First-principles data

* triclinic C12H18Cl3NO2Si2Ti [P-1]: r2SCAN+rVV10 computed least direct gap 2.10 eV
* C8H8O3S [P21/c]: r2SCAN+rVV10 computed least direct gap 3.09 eV
* triclinic Cs18CrAs14O4I10 [P1]: hybrid DFT (HSE06) computed least direct gap 1.11 eV
* GeTeO5 [C2/c]: HSEsol computed least direct gap 3.93 eV, density 5.17 g/cm³, energy above competing phases 37 meV/atom
* triclinic C18H20MnN4O6S2 [P-1]: hybrid DFT (HSE06) computed least direct gap 2.28 eV
* hexagonal Lu3(SeO3)4F [P63]: hybrid DFT (HSE06) computed least direct gap 6.25 eV, computed band gap with spin-orbit coupling 6.19 eV
* monoclinic CaAgNiF6 [C2/c]: r2SCAN+U computed least direct gap 0.50 eV
* monoclinic BiHgO2Br [P21/m]: r2SCAN+rVV10 computed least direct gap 2.37 eV, computed band gap with spin-orbit coupling 1.93 eV
* Tl3Y(PO4)2 [P-3m1]: hybrid DFT (HSE06) computed least direct gap 4.68 eV, computed band gap with spin-orbit coupling 4.36 eV, computed least direct gap with spin-orbit coupling 4.46 eV
* tetragonal Li2UNpN4 [I-4m2]: hybrid DFT (HSE06) computed least direct gap 2.07 eV
* orthorhombic SrLuCuSe2S [Cmcm]: hybrid DFT (HSE06) computed least direct gap 2.34 eV, computed band gap with spin-orbit coupling 1.94 eV
* monoclinic Li2CaI4 [C2/m]: hybrid DFT (HSE06) computed least direct gap 5.11 eV, computed band gap with spin-orbit coupling 4.62 eV
* tetragonal Na5LaW4O16 [I41/a]: hybrid DFT (HSE06) computed least direct gap 6.37 eV, computed band gap with spin-orbit coupling 6.33 eV, computed least direct gap with spin-orbit coupling 6.33 eV
* rhombohedral Sc6NpO12 [R-3]: hybrid DFT (HSE06) computed least direct gap 4.04 eV
* KGaSi [P-6m2]: DFT (r2SCAN) computed least direct gap 0.72 eV
* cubic molybdenum trifluoride (MoF3) [Pm-3m]: GW (G0W0@r2SCAN) computed least direct gap 5.19 eV, computed band gap with spin-orbit coupling 5.05 eV, quasiparticle weight at valence top 0.74, quasiparticle weight at conduction bottom 0.76
* monoclinic Bi3PS3 [P21/m]: hybrid DFT (HSE06) computed least direct gap 0.84 eV, computed band gap with spin-orbit coupling 0.09 eV, computed least direct gap with spin-orbit coupling 0.09 eV
* Na2SrPaS4 [I-4m2]: hybrid DFT (HSE06) computed least direct gap 2.06 eV
* triclinic Au(AsF6)2 [P-1]: hybrid DFT (HSE06) computed least direct gap 3.21 eV, computed band gap with spin-orbit coupling 3.05 eV
* rhombohedral CaAg2MnBr6 [R-3]: hybrid DFT (HSE06) computed least direct gap 4.13 eV
* monoclinic BeAl2S4 [Pc]: r2SCANh computed least direct gap 4.75 eV, density 2.35 g/cm³, energy above competing phases 9 meV/atom
* CsTlI4 [P21/c]: hybrid DFT (HSE06) computed least direct gap 1.98 eV, computed band gap with spin-orbit coupling 1.80 eV, computed least direct gap with spin-orbit coupling 1.88 eV
* epsilon-indium sulfide: hybrid DFT (HSE06) computed least direct gap 1.62 eV, computed band gap with spin-orbit coupling 1.39 eV; vs expt.: In2S3 (β, I41/amd): smallest direct gap = 2.03 eV (300 K, optical), band gap = 2.0 eV (direct)
* rhombohedral K2P [R-3m]: hybrid DFT (HSE06) computed least direct gap 0.80 eV